- Sr2NiCuAl4 [Amm2, No. 38]: r2SCAN modulus of elasticity in shear 40.1 GPa, modulus of elasticity 97.3 GPa, Poisson ratio 0.21, crystal density 3.96 g/cm3, bulk modulus −V(∂P/∂V) 54.7 GPa, Ranganathan–Ostoja-Starzewski anisotropy index 0.56
- Pr2Ti2O5S2 [I4/mmm, No. 139]: r2SCAN modulus of elasticity in shear 59.4 GPa, modulus of elasticity 155 GPa, Poisson ratio 0.31, crystal density 4.95 g/cm3, bulk modulus −V(∂P/∂V) 130 GPa, Ranganathan–Ostoja-Starzewski anisotropy index 1.0
- Sc2RuCu [P4/mmm]: r2SCAN+rVV10 modulus of elasticity in shear 53 GPa, modulus of elasticity 138 GPa
- RhPtGa [Pnma]: r2SCAN modulus of elasticity in shear 73.9 GPa, modulus of elasticity 199 GPa, Poisson ratio 0.35, crystal density 14.2 g/cm3, bulk modulus −V(∂P/∂V) 219 GPa, Ranganathan–Ostoja-Starzewski anisotropy index 0.09
- C6H3N2SBr [P-1]: r2SCAN+rVV10 modulus of elasticity in shear 5.9 GPa, modulus of elasticity 15.3 GPa, Poisson ratio 0.29, crystal density 2.18 g/cm3, bulk modulus −V(∂P/∂V) 11.7 GPa, Ranganathan–Ostoja-Starzewski anisotropy index 3.4
- Pd2GeP2Se [P-1]: r2SCAN+rVV10 modulus of elasticity in shear 47 GPa, modulus of elasticity 121 GPa
- La3MgSn12 [P4/mmm, No. 123]: r2SCAN modulus of elasticity in shear 15.9 GPa, modulus of elasticity 43.6 GPa, Poisson ratio 0.37, crystal density 7.14 g/cm3, bulk modulus −V(∂P/∂V) 56.9 GPa, Ranganathan–Ostoja-Starzewski anisotropy index 0.72
- NiCuZn [C2/c, No. 15]: r2SCAN modulus of elasticity in shear 58.9 GPa, modulus of elasticity 158 GPa, Poisson ratio 0.34, crystal density 8.96 g/cm3, bulk modulus −V(∂P/∂V) 165 GPa, Ranganathan–Ostoja-Starzewski anisotropy index 2.0
- AcAgPo2 [R-3m, No. 166]: r2SCAN+rVV10 modulus of elasticity in shear 13 GPa, modulus of elasticity 35 GPa
- ScNi4Au [F-43m]: r2SCAN modulus of elasticity in shear 85.4 GPa, modulus of elasticity 221 GPa, Poisson ratio 0.29, crystal density 10.2 g/cm3, bulk modulus −V(∂P/∂V) 179 GPa, Ranganathan–Ostoja-Starzewski anisotropy index 0.05
- KCrVCl6 [P-31c, No. 163]: r2SCAN+U+rVV10 modulus of elasticity in shear 11.6 GPa, modulus of elasticity 30.0 GPa, Poisson ratio 0.29, crystal density 2.53 g/cm3, bulk modulus −V(∂P/∂V) 21.2 GPa, Ranganathan–Ostoja-Starzewski anisotropy index 1.5
- Heusler ScPd2Al [Fm-3m, No. 225]: r2SCAN modulus of elasticity in shear 44 GPa, modulus of elasticity 119 GPa
- ReB2-type WB2 [P63/mmc, No. 194]: r2SCAN modulus of elasticity in shear 275 GPa, modulus of elasticity 643 GPa, Poisson ratio 0.17, crystal density 11.9 g/cm3, bulk modulus −V(∂P/∂V) 319 GPa, Ranganathan–Ostoja-Starzewski anisotropy index 0.28; vs experiment: WB2 (hexagonal): density 12.75 g/cm³
- Mg4Zn2Ga5 [P2/m, No. 10]: r2SCAN modulus of elasticity in shear 23.0 GPa, modulus of elasticity 61.0 GPa, Poisson ratio 0.33, crystal density 4.90 g/cm3, bulk modulus −V(∂P/∂V) 58.9 GPa, Ranganathan–Ostoja-Starzewski anisotropy index 0.28
- Y6CuSb2 [P-62m, No. 189]: r2SCAN+rVV10 modulus of elasticity in shear 37.4 GPa, modulus of elasticity 93.9 GPa, Poisson ratio 0.26, crystal density 5.71 g/cm3, bulk modulus −V(∂P/∂V) 63.8 GPa, Ranganathan–Ostoja-Starzewski anisotropy index 0.34
- Gd3MnB7 [Cmcm, No. 63]: r2SCAN modulus of elasticity in shear 131 GPa, modulus of elasticity 306 GPa, Poisson ratio 0.17, crystal density 7.74 g/cm3, bulk modulus −V(∂P/∂V) 154 GPa, Ranganathan–Ostoja-Starzewski anisotropy index 0.10
- YSeF [P21/m]: r2SCAN modulus of elasticity in shear 30.0 GPa, modulus of elasticity 79.3 GPa, Poisson ratio 0.32, crystal density 4.83 g/cm3, bulk modulus −V(∂P/∂V) 73.7 GPa, Ranganathan–Ostoja-Starzewski anisotropy index 1.0
- BaSr2MnSe4 [Cmcm]: r2SCAN+rVV10 modulus of elasticity in shear 21.0 GPa, modulus of elasticity 54.2 GPa, Poisson ratio 0.29, crystal density 4.73 g/cm3, bulk modulus −V(∂P/∂V) 42.8 GPa, Ranganathan–Ostoja-Starzewski anisotropy index 0.83
- Y5Pt2O12 [C2/m, No. 12]: r2SCAN modulus of elasticity in shear 70.2 GPa, modulus of elasticity 184 GPa, Poisson ratio 0.31, crystal density 6.77 g/cm3, bulk modulus −V(∂P/∂V) 161 GPa, Ranganathan–Ostoja-Starzewski anisotropy index 0.29
- Ba3GeI2 [Fddd, No. 70]: r2SCAN+rVV10 modulus of elasticity in shear 12.6 GPa, modulus of elasticity 31.8 GPa, Poisson ratio 0.26, crystal density 4.71 g/cm3, bulk modulus −V(∂P/∂V) 22.4 GPa, Ranganathan–Ostoja-Starzewski anisotropy index 1.1
- Bi2PdO4 [P4/ncc, No. 130]: r2SCAN modulus of elasticity in shear 22.4 GPa, modulus of elasticity 59.3 GPa, Poisson ratio 0.32, crystal density 8.77 g/cm3, bulk modulus −V(∂P/∂V) 55.0 GPa, Ranganathan–Ostoja-Starzewski anisotropy index 3.5; vs experiment: density 8.7 g/cm³ (CuBi2O4 type)
- Nb4Zn5 [I4/mmm, No. 139]: r2SCAN modulus of elasticity in shear 27.3 GPa, modulus of elasticity 76.6 GPa, Poisson ratio 0.41, crystal density 8.04 g/cm3, bulk modulus −V(∂P/∂V) 132 GPa, Ranganathan–Ostoja-Starzewski anisotropy index 7.0
- BaP3 [C2/m, No. 12]: r2SCAN modulus of elasticity in shear 26.1 GPa, modulus of elasticity 65.9 GPa, Poisson ratio 0.26, crystal density 3.88 g/cm3, bulk modulus −V(∂P/∂V) 44.9 GPa, Ranganathan–Ostoja-Starzewski anisotropy index 0.56
- C16H10 [P21/c, No. 14]: r2SCAN+rVV10 modulus of elasticity in shear 5.2 GPa, modulus of elasticity 13.4 GPa, Poisson ratio 0.28, crystal density 1.26 g/cm3, bulk modulus −V(∂P/∂V) 9.7 GPa, Ranganathan–Ostoja-Starzewski anisotropy index 0.61
- delta-UO3: r2SCAN modulus of elasticity in shear 66 GPa, modulus of elasticity 174 GPa
- Y5HfZn6 [Immm, No. 71]: r2SCAN modulus of elasticity in shear 40.7 GPa, modulus of elasticity 103 GPa, Poisson ratio 0.26, crystal density 6.50 g/cm3, bulk modulus −V(∂P/∂V) 72.6 GPa, Ranganathan–Ostoja-Starzewski anisotropy index 0.61
- Zn2SnSe4 [I-4, No. 82]: r2SCAN+rVV10 modulus of elasticity in shear 24.1 GPa, modulus of elasticity 60.9 GPa, Poisson ratio 0.26, crystal density 5.35 g/cm3, bulk modulus −V(∂P/∂V) 43.2 GPa, Ranganathan–Ostoja-Starzewski anisotropy index 1.1
- CaSn3S4 [Pm, No. 6]: r2SCAN+rVV10 modulus of elasticity in shear 21.1 GPa, modulus of elasticity 54.6 GPa, Poisson ratio 0.29, crystal density 4.53 g/cm3, bulk modulus −V(∂P/∂V) 43.3 GPa, Ranganathan–Ostoja-Starzewski anisotropy index 2.7
- AlZrSbO6 [P42nm]: r2SCAN modulus of elasticity in shear 114 GPa, modulus of elasticity 291 GPa, Poisson ratio 0.28, crystal density 5.59 g/cm3, bulk modulus −V(∂P/∂V) 213 GPa, Ranganathan–Ostoja-Starzewski anisotropy index 1.0
- VFe4AlSi2 [R-3m, No. 166]: r2SCAN modulus of elasticity in shear 175 GPa, modulus of elasticity 430 GPa, Poisson ratio 0.23, crystal density 6.95 g/cm3, bulk modulus −V(∂P/∂V) 262 GPa, Ranganathan–Ostoja-Starzewski anisotropy index 0.00
- quaternary Heusler MnCoRhSn: r2SCAN modulus of elasticity in shear 75.7 GPa, modulus of elasticity 197 GPa, Poisson ratio 0.30, crystal density 9.64 g/cm3, bulk modulus −V(∂P/∂V) 168 GPa, Ranganathan–Ostoja-Starzewski anisotropy index 1.0
- SiP [P-3m1]: r2SCAN+rVV10 modulus of elasticity in shear 26.7 GPa, modulus of elasticity 65.6 GPa, Poisson ratio 0.23, crystal density 2.36 g/cm3, bulk modulus −V(∂P/∂V) 24.2 GPa, Ranganathan–Ostoja-Starzewski anisotropy index 11; vs experiment: SiP (Cmc21): density 2.4 g/cm³ (powder)